Simulation summary

Task: estimate the SCAN+rVV10 result for K2ScO6Cl [Fm-3m].
Answer: unit cell volume (40 atoms) 439.5 Å³ and volume per atom 10.99 Å³

Q: What does GFN1-xTB (tight binding) give for Sn2Si2Ge [R3m]?
A: The unit cell volume (hexagonal axes) is 795.6 Å³ and the number of formula units Z is 6.

Q: What does BEEF-vdW give for double perovskite Ba2MgWO6?
A: The unit cell volume (Z = 4) is 552.0 Å³ and the volume per atom is 13.80 Å³.

Task: estimate the OFR2 result for TiAg3 [P63/mmc].
Answer: unit cell volume (Z = 2) 133.6 Å³

Task: estimate the DFT (PBEsol) result for Sc6SnPbS [P3m1].
Answer: unit cell volume (Z = 1) 193.2 Å³

Task: estimate the r2SCAN meta-GGA result for Hf2Al [Amm2].
Answer: unit cell volume (Z = 4) 242.7 Å³ and volume per atom 20.22 Å³

Task: estimate the rVV10 result for HfTiTe6 [Pm].
Answer: unit cell volume 235.1 Å³ and number of formula units Z 1

Q: What does PET-OMat-S (machine-learned potential) give for Cd2BiAsS6 [P-31m]?
A: The unit cell volume (Z = 1) is 259.8 Å³.